According to r2SCAN+rVV10, a (100) slab of triclinic HgIn₆Te₄ in P1̄, triclinic (remark: perhaps lowered by a distortion) has a surface energy of 0.34 J/m².
According to r²SCAN, the (010) surface of Na4GaAl2Si3O12Br in Cc (remark: perhaps lowered by a distortion) has a surface energy of 1.28 J/m².
At the PBEsol level, the (100) surface of Hf6CN5 in C2/m (20.3 Å film) shows a surface energy of 1.55 J/m².
At the r²SCAN level, a (111) slab of tetragonal YNi₄Cu₈ in I4/mmm, tetragonal (without spin polarization) shows a surface energy of 1.79 J/m².
At the r²SCAN level, the (010) surface of Ti3SiN in Cmcm (ending in Si over 2 Ti) shows a surface energy of 2.57 J/m².
At the r2SCAN+rVV10 level, a (112) slab of tetragonal AcCuBi₂ in I4/mmm, tetragonal (remark: perhaps lowered by a distortion) shows a surface energy of 0.81 J/m².
At the r²SCAN level, a (21̄1̄2) slab of trigonal BiCo₂O₆ in P3̄1m, trigonal shows a surface energy of 0.97 J/m².
According to PBEsol, a (011) slab of α-PbO2-type germanium dioxide has a surface energy of 1.31 J/m².
According to r²SCAN, the (100) surface of Cu2In2O5 in Pna21 (ending in half a plane of O over Cu, In, half a plane of O, O, 2 O, In, Cu, Cu, In, 2 O, O, 2 O, In, Cu, Cu, In, 2 O and O) has a surface energy of 1.38 J/m².
According to r²SCAN, a (100) slab of cubic CaFe₄Sb₁₂ in Im3̄, cubic has a surface energy of 0.70 J/m².
At the r2SCAN+rVV10 level, a (101) slab of orthorhombic BiInTe in Pnma, orthorhombic (top layer Te, then InTe) shows a surface energy of 0.42 J/m².
At the r2SCAN+rVV10 level, a (011̄2) slab of rhombohedral CsZrTe₂ in R3̄m, rhombohedral shows a surface energy of 0.43 J/m².
According to SevenNet-l3i5 (machine-learned potential), a (0001) slab of hexagonal TaZn₃ in P6₃/mmc, hexagonal (slab thickness = 15.5 Å) has a surface energy of 1.21 J/m².
At the r²SCAN level, the (170) surface of LaIrIn2 in Cmcm shows a surface energy of 0.93 J/m².
According to MS-PBEl, the (110) surface of WMo2Cr in P4/mmm (6.5 Å film) (remark: doubtful: it includes the strain energy of another functional's geometry) has a surface energy of 3.24 J/m².
At the r²SCAN level, a (001) slab of monoclinic Co₂Ir in Cm, monoclinic shows a surface energy of 2.38 J/m².
According to r2SCAN+rVV10, the (10-11) surface of RbHoSe2 in R-3m (ending in half a plane of Rb over Se) has a surface energy of 0.63 J/m².
According to r2SCAN+rVV10, a (100) slab of monoclinic Zr₅N₂ in C2/c, monoclinic has a surface energy of 2.20 J/m².
At the r2SCAN+rVV10 level, the (111) surface of cubic perovskite SrTaO3 in Pm-3m shows a surface energy of 1.66 J/m².
At the r²SCAN level, the (201) surface of Mg6IrV11O36 in Cm shows a surface energy of 0.66 J/m².
At the r²SCAN level, a (112̄0) slab of rhombohedral CdGe₈S in R3m, rhombohedral shows a surface energy of 1.00 J/m².
According to r²SCAN, a (111) slab of monoclinic Zn₇MnV₁₆O₄₈ in C2/m, monoclinic (remark: may be polar) has a surface energy of 0.64 J/m².
At the r²SCAN level, the (-112) surface of Sr2La2MgZr3O12 in P1 shows a surface energy of 1.31 J/m².
At the r2SCAN+rVV10 level, the (100) surface of La6SiSe3S2 in C2/m (ending in La2SeS over La2SiSe) shows a surface energy of 0.71 J/m².
At the r²SCAN level, a (112) slab of tetragonal Mg₃InGaSn₃Sb₈ in P4̄, tetragonal shows a surface energy of 0.52 J/m².
At the r²SCAN level, the (103) surface of CaPd2Ge2 in I4/mmm (ending in Pd over Ge) shows a surface energy of 0.88 J/m².
At the PBEsol level, a (001) slab of calcium carbonate-IIIb (slab thickness = 12.4 Å) shows a surface energy of 0.42 J/m². In the lab, CaCO3 (R-3c) shows a surface energy of 0.23 J/m² (experimental).
According to r²SCAN, a (001) slab of tetragonal hafnium germanate in I4₁/a, tetragonal (top layer 2 O, then HfGe) has a surface energy of 1.19 J/m².
At the r2SCAN+U level, a (201) slab of orthorhombic Mn₅SiO₁₂ in Cmmm, orthorhombic shows a surface energy of 1.54 J/m².
According to r²SCAN, a (101̄1) slab of rhombohedral Mg₃Cd₃In in R3, rhombohedral has a surface energy of 0.63 J/m².
According to r²SCAN, a (121) slab of orthorhombic CaLaCu₄ in Imm2, orthorhombic has a surface energy of 0.91 J/m².
According to r²SCAN, a (210) slab of cubic In₃GaP₄ in P4̄3m, cubic has a surface energy of 0.98 J/m².